Simulation summary

With DFT (r2SCAN), we obtain for Mg10TiSnO8(BO3)4 (C2/m) an energy above hull of 0.0 meV/atom, a cohesive energy of 5.84 eV/atom, a density of 3.69 g/cm³ and a formation energy with spin-orbit coupling of -2.881 eV/atom.
With r2SCAN+rVV10, we obtain for Rb3KAu2As2 (Pm) an energy above hull of 3 meV/atom, a cohesive energy of 2.73 eV/atom, a density of 5.61 g/cm³ and a formation energy with spin-orbit coupling of -0.581 eV/atom.
With r2SCAN+rVV10, we obtain for TlGaOS (Pca2_1) an energy above hull of 39 meV/atom, a cohesive energy of 4.04 eV/atom, a density of 6.45 g/cm³ and a formation energy with spin-orbit coupling of -1.186 eV/atom.
With r2SCAN+rVV10, we obtain for C16H8F3NS3 (P-1) an energy above hull of 270 meV/atom, a cohesive energy of 5.29 eV/atom and a density of 1.74 g/cm³.
With r2SCAN+U, we obtain for ilmenite-type nickel titanium trioxide an energy above hull of 0.0 meV/atom and a density of 5.07 g/cm³. As measured, it has a density of 5 g/cm³ (hexagonal, 298 K).
With r2SCAN+rVV10, we obtain for C12H11Cl2MnN5O (Cc) an energy above hull of 251 meV/atom, a cohesive energy of 4.92 eV/atom and a density of 1.76 g/cm³.
With r2SCAN+rVV10, we obtain for ZnBrCl (Pmm2) an energy above hull of 8 meV/atom, a cohesive energy of 2.70 eV/atom and a density of 3.85 g/cm³.
Calculations on CsTl2NbS4 (I-42m) with r2SCAN+rVV10 yield an energy above hull of 19 meV/atom, a cohesive energy of 4.07 eV/atom, a density of 5.19 g/cm³ and a formation energy with spin-orbit coupling of -0.967 eV/atom.
With DFT (r2SCAN), we obtain for KSi2O3N (P6_322) an energy above hull of 14 meV/atom, a cohesive energy of 5.76 eV/atom and a density of 2.71 g/cm³.
Calculations on TmNi2SbO6 (R3) with r2SCAN+U (remark: 4f levels left out) yield an energy above hull of 27 meV/atom, a density of 7.38 g/cm³, a net moment without 4f moments of 0.00 μB per formula unit and a formation energy with spin-orbit coupling of -2.124 eV/atom.
Calculations on C11H11Cl4N3OPd (P-1) with r2SCAN+rVV10 yield an energy above hull of 201 meV/atom, a cohesive energy of 4.72 eV/atom and a density of 2.15 g/cm³.
Calculations on K3CeNb2O8 (P-3m1) with r2SCAN+U yield an energy above hull of 44 meV/atom and a density of 3.66 g/cm³.
With r2SCAN+rVV10, we obtain for AlAsO3 (aluminium arsenite) (R-3) an energy above hull of 1 meV/atom, a cohesive energy of 5.41 eV/atom and a density of 4.04 g/cm³.
Calculations on BaGa2SiS6 (P1) with DFT (r2SCAN) yield an energy above hull of 0.0 meV/atom, a cohesive energy of 4.24 eV/atom and a density of 3.55 g/cm³. As measured, BaGa2SiS6 (trigonal, R3) has a density of 3.622 g/cm³ (calculated from lattice parameters, X-ray).
With r2SCAN+U+rVV10, we obtain for RbSrVBr6 (P-31c) an energy above hull of 72 meV/atom and a density of 3.60 g/cm³.
Calculations on CsBiCdTe3 (Cmcm) with r2SCAN+rVV10 yield an energy above hull of 0.0 meV/atom, a cohesive energy of 2.72 eV/atom, a density of 6.16 g/cm³ and a formation energy with spin-orbit coupling of -0.644 eV/atom.
Calculations on C12H6F6N2O (C2/c) with r2SCAN+rVV10 yield an energy above hull of 268 meV/atom, a cohesive energy of 5.18 eV/atom and a density of 1.81 g/cm³.
With r2SCAN+U, we obtain for MnScInF6 (P312) an energy above hull of 69 meV/atom and a density of 3.48 g/cm³.
With r2SCAN+rVV10, we obtain for Na2Mg2BiAs (P4mm) an energy above hull of 26 meV/atom, a cohesive energy of 2.54 eV/atom, a density of 4.11 g/cm³ and a formation energy with spin-orbit coupling of -0.616 eV/atom.
With DFT (r2SCAN), we obtain for RaGa2SiS6 (P1) an energy above hull of 0.0 meV/atom, a cohesive energy of 4.18 eV/atom, a density of 4.09 g/cm³ and a formation energy with spin-orbit coupling of -1.223 eV/atom.
With r2SCAN+rVV10, we obtain for La3AgSnSe7 (P6_3) an energy above hull of 0.0 meV/atom, a cohesive energy of 4.83 eV/atom, a density of 6.24 g/cm³ and a formation energy with spin-orbit coupling of -1.640 eV/atom. In experiments on La3AgSnSe7 (P63), the density is 6.29 g/cm³ (hexagonal, single crystal, X-ray density).
With r2SCAN+rVV10, we obtain for KNpCl5 (C2/c) an energy above hull of 45 meV/atom, a cohesive energy of 3.99 eV/atom, a density of 3.47 g/cm³ and a formation energy with spin-orbit coupling of -2.215 eV/atom.
With DFT (r2SCAN), we obtain for Mg2Sn3O8 (C2/m) an energy above hull of 90 meV/atom, a cohesive energy of 4.89 eV/atom, a density of 5.47 g/cm³ and a formation energy with spin-orbit coupling of -2.119 eV/atom.
Calculations on Li5PaS5 (C2/m) with DFT (r2SCAN) yield an energy above hull of 33 meV/atom, a cohesive energy of 4.25 eV/atom, a density of 3.16 g/cm³ and a formation energy with spin-orbit coupling of -1.617 eV/atom.